compound & space group & method & remark & magnetic moment per formula unit [μB] \\
\hline
PbCaTeO$_{6}$ & P4$_{2}$nm & r2SCAN+rVV10 & - & 0.00 \\
Pb$_{2}$NiPtO$_{6}$ & R3 & PBEsol & another spin order may be lower & 1.24 \\
SrO$_{2}$ & C2/c & HSEsol & - & 0.00 \\
Sb$_{2}$O$_{2}$BrCl & Pm & r²SCAN & - & 0.00 \\
VTe & Cmcm & rVV10 & - & 0.00 \\
RaB$_{6}$ & Pm$\bar{3}$m & r²SCAN & - & 0.00 \\
Sc$_{2}$CuO$_{4}$ & P4/mmm & r²SCAN & - & 0.00 \\
alpha-MnSO$_{4}$ & - & SCAN & in its own antiferromagnetic order & 0.00 \\
Pd$_{5}$CrTe & P4/mmm & r²SCAN & - & 0.00 \\
Zn$_{2}$Ni$_{3}$Fe$_{3}$C$_{2}$ & Fmmm & PBEsol & another spin order may be lower & 3.09 \\
AcSb & Fm$\bar{3}$m & r2SCAN+rVV10 & - & 0.00 \\
TiMn$_{2}$NiO$_{6}$ & R3 & r²SCAN & - & 4.0 \\
Au$_{3}$V$_{2}$P$_{3}$ & R$\bar{3}$m & r2SCAN+rVV10 & - & 0.00 \\
CsAl2S3Br & C2 & r2SCAN+rVV10 & - & 0.00 \\
Sn$_{2}$Rb$_{2}$O$_{3}$ & Pmmn & r2SCAN+rVV10 & - & 0.00 \\
CoLi$_{3}$F$_{6}$ & R$\bar{3}$ & revPBE & another spin order may be lower & 4.0 \\